Computed values

1. Nd$_4$Cu$_2$O$_7$ in C2/m: DFT (r2SCAN) unit cell volume (Z = 2) 384.8 Å³
2. MoFe$_2$Al in Fm-3m: revPBE unit cell volume (16 atoms) 203.4 Å³